LaRhTe [F-43m] by r2SCAN+rVV10 → single-axis rms displacement u_rms (La, 298 K) 0.081 Å, single-axis rms displacement u_rms (Rh, 298 K) 0.122 Å, single-axis rms displacement u_rms (Te, 298 K) 0.084 Å
CaCuV2O7 [P21/c] by r2SCAN+U → formation energy -2.3 eV/atom
Hf3MoN4 [I4/mmm] by r2SCAN → cell volume per atom 11 A^3/atom
Zr6RuN4 [Cmcm] by r2SCAN → theoretical band gap 0.0 eV
V4ZnGa3 [Pmna] by r2SCAN → density of states at the Fermi level 0.51 per eV per atom
wurtzite beryllium oxide, +2% (10-10) biaxial strain by LDA → strain energy 8.404 meV per atom, average in-plane stress (tensile positive) 9.835 GPa
Hf5Sn4 [P63/mcm] by r2SCAN → imaginary dielectric function ε_2 (interband only) at 3 eV 16, imaginary dielectric function ε_2 (interband only) at 5 eV 12
LaRu2GeP [I4mm] by r2SCAN → per-atom electron population of the occupied Ge(4s) states 1.3, E_F-referenced center of mass of the occupied Ge 4s partial DOS -9.36 eV, per-atom electron population of the occupied Ge(4p) states 2.7, E_F-referenced center of mass of the occupied Ge 4p partial DOS -3.59 eV, per-atom electron population of the occupied P(3p) states 3.3, E_F-referenced center of mass of the occupied P 3p partial DOS -4.80 eV
ScHBrCl [P63mc], at 300 K by r2SCAN+rVV10 → phonon frequency below which 50% of the heat is carried for a grain size of 100 nm 86 cm-1, phonon frequency below which 90% of the heat is carried for a grain size of 100 nm 164 cm-1
LaTaGe3 [P63/mmc] by r2SCAN → worst-axis resistivity scaling figure of merit ρ_0 × λ 23.6 ×10⁻¹⁶ Ω m²
NaLiPb2Cl6 [R3] by r2SCAN+rVV10 → shortest Li–Cl bond length 2.52 Å, shortest Na–Cl bond length 2.67 Å, shortest Pb–Cl bond length 2.86 Å
Mo6CoMn2Ni3 [P4mm] by PET-OMat-S (machine-learned potential) → cell volume per atom 13 A^3/atom